compound & space group & system & theory & remark & result \\
\hline
KCr$_2$Cl$_6$ & P$\bar{3}$1m & - & r2SCAN+U+rVV10 & - & number of electrons in occupied 3p states per K atom 6.0; centroid of the occupied K 3p PDOS (E$_{VBM}$ = 0) -13.73 eV; number of electrons in occupied 3d states per Cr atom 4.5; centroid of the occupied Cr 3d PDOS (E$_{VBM}$ = 0) -3.41 eV; number of electrons in occupied 3p states per Cl atom 5.5; centroid of the occupied Cl 3p PDOS (E$_{VBM}$ = 0) -4.22 eV \\
Hg4Ag3 & I4/mmm & - & PET-OMat-S (machine-learned potential) & - & average volume per atom 21.5 Å³/atom \\
HfCo2Ga5 & I4/mmm & - & r2SCAN & - & lightness (L*) 76; CIELAB a* -1; b* 2; C* value in CIELAB color space 2 \\
Sr$_3$Mg$_2$Zn$_4$ & C2/m & - & r2SCAN & - & bulk modulus K 30 GPa \\
Fe$_2$Co$_2$Al$_7$ & C2/m & - & r2SCAN & - & elastic stiffness constant C$_{46}$ 12.9 GPa \\
3C-SiC & F-43m & Ge on C's site & HSE06 & - & reorganisation energy λ for electron capture by a centre of charge +1 0.36 eV; average phonon energy for electron capture in charge state +1 84 meV; lower limit of the Huang-Rhys parameter for electron capture at q = +1 4.3; classical CC-diagram barrier to nonradiative electron trapping by a defect of charge +1 1.33 eV; luminescence band maximum for radiative capture of an electron by the defect with charge +1 1.39 eV; PL band width W(300 K) for electron capture by the +1 state 0.43 eV \\
MnAlSi & P4/nmm & - & LDA & - & near-Fermi-level density of states (DOS, window half-width ≈ 0.2 eV) 0.669 states/eV per atom; spin polarization near the Fermi level -50.67 %; maximum local spin moment 1.440 μB \\
ordered Hg$_{0.25}$Zn$_{0.75}$S$_{0.625}$Se$_{0.375}$ & R3m & arsenic dopant on a selenium site (As$_{\mathrm{Se}}$) (site 1 of 3), substituted fraction x = 1/9 & SOGGA & doubtful & total magnetic moment per cell 0.246 μB; maximum local spin moment 0.046 μB \\
Cs$_3$FeBr$_5$ & I4/mcm & - & r2SCAN+U+rVV10 & - & effective hole mass parallel to the ab plane 11 mₑ; hole mass parallel to the c-axis 11 mₑ \\
Tl$_5$SrTiVS$_8$ & P2 & - & HSE06 & - & theoretical energy band gap 2.32 eV \\
Ag$_2$Sc$_2$GeO$_6$ & C2/m & - & r2SCAN + spin-orbit coupling & - & spin-orbit-induced spin splitting in the valence band 0.00 meV; spin-splitting coefficient α$_{VB}$ 0.00 eV Å; conduction-band spin splitting Δ$_c$ 0.00 meV; spin-splitting strength α in the conduction band 0.00 eV Å \\
Cs3KS4 & Immm & - & r2SCAN+rVV10 & - & DOS effective mass m$_d$* of the conduction band 1.8 mₑ; N$_c$ at 300 K 6e+19 cm⁻³; ΔE to next CB 0.44 eV; hole eff. mass 2.9 mₑ; valence band DOS mass 3.8 mₑ; 300 K effective density of valence-band states N$_V$ 1.9e+20 cm⁻³ \\
Cd$_2$P$_2$Se$_6$ & R$\bar{3}$ & - & r2SCAN+rVV10 & - & formation energy from the elements -0.41 eV/atom \\
ordered Si$_{0.25}$Ge$_{0.75}$S & Cm & - & vdW-DF3-opt2 & - & near-Fermi-level density of states (DOS, window half-width ≈ 0.4 eV) 0.073 states/eV per atom; ΔH$_{mix}$ relative to SiS (Cmc21) and GeS (Cmc21) 3.464 meV per atom \\
In3Sn & I4/mmm & - & r2SCAN & - & R at λ = 450 nm 88 %; R at λ = 550 nm 88 %; R at λ = 633 nm 88 %; R at λ = 650 nm 87 % \\
BaLa$_2$ZnS$_5$ & I4/mcm & neutral vacancy on the barium sublattice (V$_{\mathrm{Ba}}$), Ba-rich growth conditions & r2SCAN & - & energy of formation 7.48 eV \\
defect chalcopyrite HgGa2Se4 & I-4 & - & HSE06+D3 & - & average volume per atom 24.7 Å³/atom \\
Sr2PtPd3 & R-3m & -1.6% biaxial strain in the (10-10) plane & PET-MAD-S 1.6 (machine-learned potential) & - & lowest ω$_{opt}$(Γ) (< 0 if imaginary) 78.54 1/cm \\
Sr$_4$Mn$_3$O$_8$Cl$_2$ & I4/mmm & - & r2SCAN+U+rVV10 & - & energy above hull (E$_{hull}$) 0.0 meV per atom; ρ$_{calc}$ 5.01 g/cm³ \\
zinc-blende InP & F$\bar{4}$3m & interstitial nitrogen atom (N$_{\mathrm{i}}$), under the most favorable growth conditions for the defect & r2SCAN+rVV10 with HSE06 band edges & - & formation energy in the +1 charge state with the Fermi level at the valence band maximum 2.85 eV; formation energy in the 0 charge state with the Fermi level at the valence band maximum 3.49 eV; formation energy in the -1 charge state with the Fermi level at the valence band maximum 4.74 eV \\
V$_4$O$_7$ & P$\bar{1}$ & - & r2SCAN & - & bulk modulus K 215 GPa \\
SrSnSi$_3$O$_9$ & P$\bar{6}$c2 & antisite tin on the silicon sublattice (Sn$_{\mathrm{Si}}$), under the most favorable growth conditions for the defect & r2SCAN with HSE06 band edges & - & formation energy in the 0 charge state with the Fermi level at the valence band maximum 2.17 eV; formation energy in the -1 charge state with the Fermi level at the valence band maximum 7.16 eV; formation energy in the -2 charge state with the Fermi level at the valence band maximum 12.15 eV \\
KC$_3$O$_4$N$_3$ & C2/m & - & r2SCAN + spin-orbit coupling & The undoped crystal's own electrons and holes change the coefficient by 10 μV/K or more up to 10¹⁸ per cm³ at 900 K, and the second set's often at heavier doping and lower temperature too. Those values hang on the gap, and on giving electrons and holes the same relaxation time. r2SCAN usually makes a gap too narrow. HSE06 gives these bands a gap of 1.61 eV & undoped conductivity σ divided by scattering time τ at 600 K 0.00013 ×10¹⁸ per Ω m s; undoped conductivity σ divided by scattering time τ at 900 K 0.0075 ×10¹⁸ per Ω m s \\
Ca$_2$MgS$_3$ & P$\bar{3}$m1 & - & r2SCAN & - & shortest Mg–S distance 2.67 Å; shortest Ca–S distance 2.81 Å \\
Ta2Zr2GeSi & P4mm & - & PET-MAD-S 1.6 (machine-learned potential) & - & lowest ω$_{opt}$(Γ) (< 0 if imaginary) 69.70 1/cm \\
Ni$_4$Rh$_4$Zn & I4/mmm & - & r2SCAN & - & total magnetic moment per atom 0.77 μB/atom \\
Sr2CaIn3Bi6 & C2/m & - & r2SCAN & - & minimum first-shell coordination distance d$_{min}$ of Sr 3.502 Å; maximum first-shell bond length around strontium 3.609 Å \\
Sr$_2$PaNpS$_6$ & P2$_1$/c & - & r2SCAN+rVV10 & - & saturation magnetisation μ_0M_s 0.18 T \\
IrHfAg$_{2}$O$_{5}$ & C2/m & - & r2SCAN & - & maximum local moment m$_{max}$ 0.59 μB; saturation magnetisation μ_0M_s 0.00 T; abs(P(E$_F$)) 0.00 %; E(lowest non-FM order) − E(FM) -27 meV per magnetic atom \\
MnNi$_4$Pd & F$\bar{4}$3m & - & r2SCAN + spin-orbit coupling & - & spin-only saturation magnetization μ₀M_s 1.07 T \\
H$_4$NO$_4$RbS & Pnma & - & r2SCAN & - & theoretical minimum direct band gap 5.91 eV \\
ordered Mg$_{0.5}$Zn$_{0.5}$O & I$\bar{4}$2d & - & r2SCAN & - & powder d$_{eff}$ 2.55 pm/V; maximum SHG coefficient d for parallel pump and harmonic polarizations 3.48 pm/V; nonlinear optical Miller delta δ$_M$ 0.179 pm/V \\